r²SCAN gives Hf4CuIn (#123) a unit cell volume of 121.9 Å³ and a number of atoms in the cell of 6. r²SCAN gives Ni5Ir2Zn (Fmm2) a unit cell volume (32 atoms) of 380.2 Å³.